Calculated properties

crystal; symmetry; system; functional; result
Be2RbP3O10; C2/c, No. 15; at 300 K; r²SCAN; "upper cut-off frequency enclosing 50% of the integrated spectral thermal conductivity κ(ω) 82 cm⁻¹; upper cut-off frequency enclosing 90% of the integrated spectral thermal conductivity κ(ω) 384 cm⁻¹"
ordered W0.75Mo0.25Se0.5S1.5; P3m1, No. 156; at 300 K; r²SCAN+rVV10; "upper cut-off frequency enclosing 50% of the integrated spectral thermal conductivity κ(ω) 98 cm⁻¹; upper cut-off frequency enclosing 90% of the integrated spectral thermal conductivity κ(ω) 145 cm⁻¹"
yttrium oxyselenide; P-3m1, No. 164; at 300 K; r²SCAN; "upper cut-off frequency enclosing 50% of the integrated spectral thermal conductivity κ(ω) 95 cm⁻¹; upper cut-off frequency enclosing 90% of the integrated spectral thermal conductivity κ(ω) 154 cm⁻¹"
SrNi2F8; C2; at 600 K; r²SCAN+U; "upper cut-off frequency enclosing 50% of the integrated spectral thermal conductivity κ(ω) 57 cm⁻¹; upper cut-off frequency enclosing 90% of the integrated spectral thermal conductivity κ(ω) 363 cm⁻¹"
Ga4CO4; Cmc21, No. 36; at 600 K; r²SCAN; "upper cut-off frequency enclosing 50% of the integrated spectral thermal conductivity κ(ω) 59 cm⁻¹; upper cut-off frequency enclosing 90% of the integrated spectral thermal conductivity κ(ω) 140 cm⁻¹"
GaRbS2; C2/c, No. 15; at 300 K; r²SCAN+rVV10; "upper cut-off frequency enclosing 50% of the integrated spectral thermal conductivity κ(ω) 30 cm⁻¹; upper cut-off frequency enclosing 90% of the integrated spectral thermal conductivity κ(ω) 125 cm⁻¹"
melilite-type V2CoK2O7; -; at 300 K; r²SCAN+U; upper cut-off frequency enclosing 90% of the integrated spectral thermal conductivity κ(ω) 254 cm⁻¹
AlTi4N3; P63/mmc; at 600 K; r²SCAN; "upper cut-off frequency enclosing 50% of the integrated spectral thermal conductivity κ(ω) 176 cm⁻¹; upper cut-off frequency enclosing 90% of the integrated spectral thermal conductivity κ(ω) 267 cm⁻¹"
GaScMgO4; Imma, No. 74; at 600 K; r²SCAN; "upper cut-off frequency enclosing 50% of the integrated spectral thermal conductivity κ(ω) 84 cm⁻¹; upper cut-off frequency enclosing 90% of the integrated spectral thermal conductivity κ(ω) 241 cm⁻¹"
SrV2P4O14; P-1, No. 2; at 300 K; r²SCAN+U; "upper cut-off frequency enclosing 50% of the integrated spectral thermal conductivity κ(ω) 87 cm⁻¹; upper cut-off frequency enclosing 90% of the integrated spectral thermal conductivity κ(ω) 323 cm⁻¹"
ordered CdGeAs0.5P1.5; C2, No. 5; at 600 K; r²SCAN; "upper cut-off frequency enclosing 50% of the integrated spectral thermal conductivity κ(ω) 33 cm⁻¹; upper cut-off frequency enclosing 90% of the integrated spectral thermal conductivity κ(ω) 82 cm⁻¹"
FeB-type titanium monosilicide; -; at 600 K; r²SCAN; "upper cut-off frequency enclosing 50% of the integrated spectral thermal conductivity κ(ω) 135 cm⁻¹; upper cut-off frequency enclosing 90% of the integrated spectral thermal conductivity κ(ω) 239 cm⁻¹"